{"formula": "CsKMg2SbAs", "sg": "Imm2", "xc": "GGA-PBEsol", "cell volume [Å³]": 756.3, "number of formula units Z": 4}
{"formula": "GaTi3N4", "sg": "P3m1", "xc": "r²SCAN", "cell volume V [Å³]": 163.5, "number of formula units Z": 2}
{"formula": "FePb2", "sg": "#140", "xc": "GGA-PBEsol", "cell volume (12 atoms) [Å³]": 256.0}
{"formula": "CaCdUF8", "sg": "#119", "xc": "r²SCAN", "volume of the conventional unit cell (Z = 2) [Å³]": 327.6}
{"formula": "MoP", "sg": "#187", "xc": "DFT-LDA", "unit cell volume [Å³]": 27.95, "number of atoms in the cell": 2}
{"formula": "Fe2Ni3Cu", "sg": "#123", "xc": "r²SCAN", "volume of the conventional unit cell (Z = 1) [Å³]": 66.52, "volume per atom [Å³]": 11.09}
{"formula": "Li3Nb4O8", "sg": "#164", "xc": "r²SCAN", "unit cell volume [Å³]": 152.6, "number of formula units Z": 1, "volume per atom [Å³]": 10.17}
{"formula": "inverse spinel CuFe2O4", "sg": "#74", "xc": "HSEsol", "unit cell volume (Z = 4) [Å³]": 287.3, "volume per atom [Å³]": 10.26}
{"formula": "Hf3SSe3Te2", "sg": "#8", "xc": "rev-vdW-DF2", "cell volume V (Z = 2) [Å³]": 472.4, "volume per atom [Å³]": 26.24}
{"formula": "Ti6PdGe", "sg": "#200", "xc": "r²SCAN", "unit-cell volume [Å³]": 127.8, "number of formula units Z": 1}
{"formula": "Ag5Tl3", "sg": "#12", "xc": "PET-OMat-S (machine-learned potential)", "remark": "doubtful: it relaxed to a cell whose proportions differ from the given one's by over 8%", "cell volume [Å³]": 348.5, "number of atoms in the cell": 16}
{"formula": "Ba2SrMn2O8", "sg": "#166", "xc": "HSE12", "volume of the unit cell (hexagonal axes, 39 atoms) [Å³]": 585.6}
{"formula": "Nb2W2Mo3", "sg": "#12", "xc": "r²SCAN", "unit cell volume [Å³]": 228.2, "number of formula units Z": 2}
{"formula": "La2AsTe", "sg": "#123", "xc": "HSE", "conventional cell volume [Å³]": 126.1, "number of formula units Z": 1}
{"formula": "BaCaAg4Si4", "sg": "#65", "xc": "MACE-MPA-0 (machine-learned potential)", "unit cell volume [Å³]": 421.5, "number of formula units Z": 2}
{"formula": "CdPt", "sg": "P4/mmm", "xc": "DFT-LDA", "conventional cell volume (2 atoms) [Å³]": 32.22, "volume per atom [Å³]": 16.11}